First-principles data

Formula  Space group  Functional  Remark  Volume per atom [A^3/atom]
Pb2SnPd9  P-3m1  GGA-PBEsol  -  16.2
AuTlI2  C2/m  AM05  doubtful: it relaxed to a cell whose proportions differ from the given one's by over 8%  42.4